DFT results

When K2BeF4 (potassium tetrafluoroberyllate) (Pnma, No. 62) is calculated with r²SCAN, the lattice vibrational entropy at 50 K is 21.0 J/(mol K), the lattice vibrational entropy at 100 K is 65.1 J/(mol K), the lattice vibrational entropy at 200 K is 138.6 J/(mol K), the lattice vibrational entropy at 298 K is 191.8 J/(mol K), the lattice vibrational entropy at 600 K is 298.9 J/(mol K) and the lattice vibrational entropy at 1000 K is 385.0 J/(mol K).
We ran r²SCAN on Mn3Co4As (I4/mmm, No. 139) and found that its energy above hull (E_hull) is 33 meV atom⁻¹, its cohesive energy E_c is 4.13 eV per atom, its total density of states (TDOS) at E_F is 0.39 per eV per atom, its unenhanced Sommerfeld coefficient γ is 7.28 mJ/(mol K²) and its density is 8.50 g cm⁻³.